formula	space group	method	result
CsPbCl5	Immm	HSE06 hybrid DFT	theoretical band gap Eg 2.21 eV
Ca3Ga3N5	P-1	r2SCAN meta-GGA	effective mass of holes in a direction inclined at 21° to [111] 0.72 m₀; effective mass of holes in a direction inclined at 15° to [10−1] 1.7 m₀; effective mass of holes in a direction inclined at 8° to [1−11] 4.2 m₀